{"formula": "Na2CeCdO4", "sg": "P2/m, monoclinic", "xc": "DFT-r2SCAN", "energy separation between the two highest valence bands [eV]": 0.00}
{"formula": "Nb6FeSn2", "sg": "P-62m, hexagonal", "xc": "DFT-r2SCAN", "niobium 4d occupation number per atom": 4.3, "centroid of the occupied Nb 4d PDOS (E_F = 0) [eV]": -2.02, "iron 3d occupation number per atom": 6.8, "centroid of the occupied Fe 3d PDOS (E_F = 0) [eV]": -2.24, "tin 5s occupation number per atom": 1.2, "centroid of the occupied Sn 5s PDOS (E_F = 0) [eV]": -8.37}